Computed values

Rb2VBr6 [I4/mmm, tetragonal] | r2SCAN+U+rVV10 | cell volume V (Z = 2) 552.2 Å³
Cs2I5Br [R3m, rhombohedral] | r2SCAN+rVV10 | cell volume V (hexagonal axes) 1052 Å³ | number of formula units Z 3
Cu5In [R32, rhombohedral] | r2SCAN+SOC | cell volume V (hexagonal axes) 234.6 Å³ | number of atoms in the cell 18 | volume per atom 13.03 Å³
MgPd2Ag3 [P6/mmm, hexagonal] | r2SCAN | cell volume V (Z = 1) 111.5 Å³ | volume per atom 18.59 Å³
Ga3Al3N2P4 [Cm] | LDA | cell volume V (24 atoms) 397.5 Å³
Pb4SSe2Te [C2/m, monoclinic] | PBE | cell volume V 490.9 Å³ | number of atoms in the cell 16
Sc3Ga5BAl3N12 [P31m, trigonal] | PBEsol | cell volume V (24 atoms) 270.8 Å³ | volume per atom 11.28 Å³
NbCdCl4 [C2/m, monoclinic] | LDA | cell volume V (12 atoms) 271.5 Å³
HfSi2N4 [Cc, monoclinic] | SevenNet-0+D3(BJ) (machine-learned potential) | cell volume V 300.0 Å³ | number of formula units Z 4
NbVO5 [Cm, monoclinic] | PBEsol | cell volume V (14 atoms) 181.7 Å³
CrF2 [Pca21, orthorhombic] | r2SCAN+U+rVV10 | cell volume V 154.4 Å³ | number of atoms in the cell 12
chalcopyrite BeSiN2 | PET-OMat-S (machine-learned potential) | cell volume V 136.0 Å³ | number of atoms in the cell 16
Co2Ir [I4/mmm] | PBE (remark: not the ground state) | cell volume V 73.21 Å³ | number of atoms in the cell 6
PdAg2 [I4/mmm, tetragonal] | r2SCAN | cell volume V (6 atoms) 98.34 Å³
LaBr2Cl [Cmcm] | PBEsol | cell volume V (16 atoms) 487.1 Å³
Cs6HBr5 [C2/m, monoclinic] | r2SCAN+rVV10 | cell volume V 1074 Å³ | number of atoms in the cell 24 | volume per atom 44.76 Å³
Cr4ZnSnC2 [P-6m2, hexagonal] | PBEsol | cell volume V 92.61 Å³ | number of atoms in the cell 8
NaZnAs [Pnma, orthorhombic] | r2SCAN+rVV10 | cell volume V 227.4 Å³ | number of formula units Z 4
CoScTe [F-43m, cubic] | r2SCAN+rVV10 | cell volume V (12 atoms) 215.9 Å³
BSiSbN4 [R3, rhombohedral] | PET-OMat-S (machine-learned potential) | cell volume V (hexagonal axes) 313.6 Å³ | number of atoms in the cell 21
BaMgO2 [P3121] | HSE06 | cell volume V 202.8 Å³ | number of atoms in the cell 12
KRb3Cu2Au2Cl4Br8 [P-4m2, tetragonal] | PBEsol | cell volume V 577.0 Å³ | number of formula units Z 1
DyMnSi [Pnma] | PET-OMat-S (machine-learned potential) (remark: doubtful: it relaxed to a cell whose proportions differ from the given one's by over 8%) | cell volume V 215.8 Å³ | number of formula units Z 4
WNbSe2Te2 [P3m1, trigonal] | rVV10 | cell volume V (Z = 1) 148.7 Å³
PtRu3 [R-3m, rhombohedral] | SevenNet-l3i5 (machine-learned potential) | cell volume V (hexagonal axes) 172.8 Å³ | number of atoms in the cell 12
CeSc6In9(BO3)16 [R-3] | HSE06 | cell volume V (hexagonal axes) 2515 Å³ | number of atoms in the cell 240
Y2B4C [Pbam, orthorhombic] | r2SCAN | cell volume V (Z = 4) 320.9 Å³ | volume per atom 11.46 Å³
SrAg2SiS4 [I-42m, tetragonal] | r2SCAN+rVV10 | cell volume V 344.6 Å³ | number of formula units Z 2 | volume per atom 21.54 Å³
CuAuGeSe3 [Cc] | r2SCAN+rVV10 | cell volume V (24 atoms) 553.4 Å³
Heusler Fe2VAl | PBEsol | cell volume V 179.4 Å³ | number of atoms in the cell 16 | volume per atom 11.21 Å³
Rb2AuBi [Cmcm, orthorhombic] | PBEsol | cell volume V (Z = 4) 611.0 Å³
TiV2O7 [Amm2] | r2SCAN | cell volume V (40 atoms) 838.4 Å³